1. tetragonal VSb2 (vanadium antimonide) in I4/mcm, #140: r²SCAN mean interband ε2 from 800 to 2500 nm 34
2. NaNpOsO6 in P-31c: r²SCAN energy above hull 66 meV/atom, cohesive energy 5.49 eV/atom, density 7.31 g/cm³, formation energy with spin-orbit coupling -2.122 eV/atom
3. tetragonal Tc3P (technetium phosphide) in I-42m, #121: r²SCAN states at the Fermi level per eV per atom of its element (Tc 4d) 0.78, states at the Fermi level per eV per atom of its element (P 3p) 0.090
4. tetragonal Pd-Ag compound Pd8Ag in I4/mmm, #139: r²SCAN absorption of a small sphere in water (400 to 700 nm) 17 μm²/μm³, absorption of a small sphere in water (700 to 1350 nm) 3.4 μm²/μm³